Calculated properties

## CdNa2STe [P3m1]
PBEsol results
unit cell volume: 128.7 Å³
number of formula units Z: 1
volume per atom: 25.74 Å³

## NH4HPI3 [P-1]
PBE+D3 results
unit cell volume: 405.2 Å³
number of atoms in the cell: 20

## MoZn2O5 [P-1]
r2SCAN results
unit cell volume (Z = 4): 400.6 Å³
volume per atom: 12.52 Å³

## α-Si3N4 [P31c]
PET-MAD-S 1.6 (machine-learned potential) results
unit cell volume: 292.1 Å³
number of atoms in the cell: 28

## ZnTlLiS2 [I-4m2]
r2SCAN results
unit cell volume: 207.3 Å³
number of atoms in the cell: 10

## HfCu3O5 [P1]
r2SCAN results
unit cell volume (Z = 2): 199.3 Å³

## Rb2CaHgF6 [Fm-3m]
r2SCAN results
unit cell volume (Z = 4): 731.6 Å³

## Cu2AlBS4 [I-42m]
r2SCAN results
unit cell volume (16 atoms): 257.9 Å³

## Sn2Pb2HgTe5 [R3m]
TM results
unit cell volume (hexagonal axes): 938.0 Å³
number of atoms in the cell: 30

## CdKRbO2 [I4mm]
LDA results
unit cell volume (Z = 2): 210.1 Å³

## Ni3In2Ag [P6/mmm]
AM05 results
unit cell volume (6 atoms): 98.32 Å³

## LaGa3O3 [P-3]
r2SCAN results
unit cell volume (Z = 2): 233.5 Å³

## Ga2In2SbP3 [R3m]
PBE results
unit cell volume (hexagonal axes): 620.9 Å³
number of formula units Z: 3
volume per atom: 25.87 Å³

## Bi4Te4SeS [P2/m]
rev-vdW-DF2 results
unit cell volume: 322.6 Å³
number of atoms in the cell: 10

## Nb2Rb4Si8O23 [P-1]
r2SCAN results
unit cell volume (37 atoms): 547.6 Å³

## Zr2HfS6 [P-31m]
rev-vdW-DF2 results
unit cell volume: 200.2 Å³
number of atoms in the cell: 9